First-principles data

Within r²SCAN+rVV10, BaSr₂Au in Cmcm is found to have an E_coh per atom of 2.87 eV atom⁻¹, a theoretical density of 4.96 g cm⁻³ and a formation energy per atom including spin-orbit coupling of -0.398 eV atom⁻¹.
Ca₁₅Ge₉O₃₂ in P1 was studied in DFT (r2SCAN), where its E_coh per atom equals 5.50 eV atom⁻¹.
SiGeN₂ in Pmn2₁ was studied in AFQMC, where its E_coh per atom equals 5.138 eV atom⁻¹.
Within r²SCAN+rVV10, Ba₆RhO₂ in P1̄ is found to have an E_coh per atom of 4.02 eV atom⁻¹ and a theoretical density of 4.03 g cm⁻³.
NaNpI₆ in R3̄ was studied in r²SCAN+rVV10, where its E_coh per atom equals 2.82 eV atom⁻¹, its theoretical density equals 5.17 g cm⁻³ and its formation energy per atom including spin-orbit coupling equals -0.985 eV atom⁻¹.
Within r²SCAN+rVV10, Rb₃UNp₃Se₈ in R3̄m is found to have an E_coh per atom of 4.70 eV atom⁻¹, a theoretical density of 6.08 g cm⁻³ and a formation energy per atom including spin-orbit coupling of -1.678 eV atom⁻¹.
Rb₃Y₃NpS₈ in R3̄m was studied in r²SCAN+rVV10, where its E_coh per atom equals 5.10 eV atom⁻¹, its theoretical density equals 3.92 g cm⁻³ and its formation energy per atom including spin-orbit coupling equals -2.113 eV atom⁻¹.
Within r²SCAN+rVV10, HgAs in R3̄m is found to have an E_coh per atom of 1.86 eV atom⁻¹, a theoretical density of 8.48 g cm⁻³ and a formation energy per atom including spin-orbit coupling of 0.070 eV atom⁻¹.
BaSr15Ca4 in P4/mmm was studied in DFT (r2SCAN), where its E_coh per atom equals 1.85 eV atom⁻¹ and its theoretical density equals 2.45 g cm⁻³.
Within DFT (r2SCAN), RaCe2FeS5 in I4/mcm is found to have an E_coh per atom of 5.22 eV atom⁻¹ and a theoretical density of 5.50 g cm⁻³.
silane (SiH₄) in I4̄3m was studied in AFQMC, where its E_coh per atom equals 2.854 eV atom⁻¹.
Within AFQMC, InSBr in C2/m is found to have an E_coh per atom of 3.188 eV atom⁻¹.
Na2LiNpI6 in R3 was studied in r²SCAN+rVV10, where its E_coh per atom equals 3.15 eV atom⁻¹, its theoretical density equals 4.71 g cm⁻³ and its formation energy per atom including spin-orbit coupling equals -1.358 eV atom⁻¹.
Within r²SCAN+rVV10, Cs₂RbTaPo₄ in I4̄2m is found to have an E_coh per atom of 3.28 eV atom⁻¹, a theoretical density of 6.01 g cm⁻³ and a formation energy per atom including spin-orbit coupling of -0.650 eV atom⁻¹.
La₂YMg in Imm2 was studied in DFT (r2SCAN), where its E_coh per atom equals 3.45 eV atom⁻¹ and its theoretical density equals 4.86 g cm⁻³.
CaLa₂Sc in R3̄m was studied in DFT (r2SCAN), where its E_coh per atom equals 3.41 eV atom⁻¹ and its theoretical density equals 4.27 g cm⁻³.